First-principles data

formula & space group & method & remark & result \\
\hline
MnCuGeS$_{4}$ & Imma & r²SCAN & - & unit cell volume (Z = 4) 495.3 Å³ \\
WRb$_{3}$Te$_{4}$ & Cmcm & r2SCAN+rVV10 & - & unit cell volume (32 atoms) 1349 Å³ \\
BiMn$_{2}$S & R$\bar{3}$m & r²SCAN & - & unit cell volume (hexagonal axes, Z = 3) 249.6 Å³; volume per atom 20.80 Å³ \\
PdY$_{2}$Cs$_{3}$Sb$_{3}$ & Pmmn & r2SCAN+rVV10 & - & unit cell volume (18 atoms) 665.6 Å³ \\
Ba4SeTe3 & Cmmm & SevenNet-0 (machine-learned potential) & - & unit cell volume 662.3 Å³; number of formula units Z 2 \\
As$_{4}$SeS$_{3}$Br$_{4}$ & Cm & LDA & - & unit cell volume 577.5 Å³; number of formula units Z 2 \\
Sc$_{3}$YSe$_{2}$ & C2/m & r²SCAN & - & unit cell volume 545.5 Å³; number of formula units Z 4 \\
Al$_{3}$Mn$_{13}$Ti$_{8}$ & C2/m & r²SCAN & - & unit cell volume (Z = 2) 689.3 Å³; volume per atom 14.36 Å³ \\
CoPdGeSi & Pm & SevenNet-0 (machine-learned potential) & - & unit cell volume (8 atoms) 111.5 Å³ \\
CoMn & R-3m & GGA-PBEsol & doubtful & unit cell volume (hexagonal axes) 60.97 Å³; number of formula units Z 3 \\
YLuGa2O6 & I-42m & MACE-MPA-0+D3(BJ) (machine-learned potential) & - & unit cell volume (20 atoms) 218.3 Å³ \\
Sn$_{2}$IF$_{3}$ & Cmcm & r2SCAN+rVV10 & - & unit cell volume (Z = 4) 528.2 Å³ \\